DFT results

| Compound | Space group | Functional | Pressure coefficient of the band gap dE_g/dP [meV/GPa] | Calculated bandgap volume deformation potential αV [eV] | Calculated slope of the minimum direct gap vs. ln(V/V0) [eV] | K [GPa] |
|---|---|---|---|---|---|---|
| YMoB4 | Pbam | r²SCAN | -4.2 | 0.93 | 0.64 | 220 |